Simulation summary

1. rhombohedral Zr2GeWN6 [R3]: r2SCAN total magnetic moment 0.00 μB per formula unit
2. monoclinic sodium ditungstate (Na2W2O7) [C2]: r2SCAN+U M_tot 0.00 μB per formula unit
3. monoclinic thallium tungsten chloride TlWCl5 [C2/m]: r2SCAN magnetic moment 0.00 μB/formula unit
4. rhombohedral potassium triiodide (KI3) [R-3m]: PBE M_tot 0.00 μB per formula unit
5. monoclinic lanthanum zinc hafnium oxide La2ZnHfO6 [P21/c]: r2SCANh M_tot 0.00 μB per formula unit
6. monoclinic rhodium platinum oxide RhPt3O8 [P2/m]: PBEsol (remark: another spin order may be lower) total magnetic moment per formula unit 0.68 μB
7. SrMnO3 [Pm-3m]: BLYP (remark: not the ground state) net magnetic moment 3.03 μB/formula unit
8. monoclinic silver scandium zirconium telluride Ag3ScZrTe5 [Cm]: r2SCAN+rVV10 magnetic moment 0.00 μB per formula unit
9. monoclinic intermetallic MgV2Pd8 [C2/m]: r2SCAN total magnetic moment per formula unit 0.00 μB
10. orthorhombic intermetallic Ca3RhBi3 [Immm]: r2SCAN+rVV10 (remark: the magnetic order is undecided) M_tot per f.u. 0.53 Bohr magnetons
11. tetragonal SrLi2SiS4 [I-42m]: r2SCAN+rVV10 net moment 0.00 μB/formula unit
12. triclinic KHP2O6 [P1]: r2SCAN M_tot per f.u. 0.00 Bohr magnetons
13. rhombohedral strontium iron oxide Sr3Fe2O6 [R-3c]: r2SCAN+U total magnetic moment per formula unit 0.00 μB
14. tetragonal CaSb2O4 [P42/mbc]: r2SCAN+rVV10 net magnetic moment 0.00 μB per formula unit
15. triclinic OsGa15Cu16Se24S8 [P1]: r2SCAN total magnetic moment 0.00 μB/formula unit
16. cubic Eu2HF3 [Pn-3m]: r2SCAN total magnetic moment 14.00 μB/formula unit
17. tetragonal titanium nickel antimonide Ti3Ni4Sb4 [I-42m]: r2SCAN total magnetic moment 0.00 μB per formula unit
18. orthorhombic gallium aluminum nitride GaAlN2 [Cmmm]: r2SCAN magnetic moment 0.00 μB/formula unit
19. monoclinic bismuth scandium iridium oxide BiScIrO6 [P2]: r2SCAN+rVV10 magnetic moment per formula unit 0.00 μB
20. tetragonal lead ruthenium hafnium oxide Pb2RuHfO6 [I4/m]: LDA (remark: another spin order may be lower) M_tot 1.87 μB per formula unit
21. Ba3Zn3Bi4 [P63mc]: r2SCAN magnetic moment 0.00 μB/formula unit
22. cubic perovskite AgMgF3 [Pm-3m]: HSE06 magnetic moment per formula unit 0.00 μB
23. tetragonal intermetallic MnNiZn6 [I4/mmm]: PBEsol net magnetic moment 0.00 μB per formula unit
24. Y4C2Se [R-3m]: rev-vdW-DF2 magnetic moment 0.00 μB per formula unit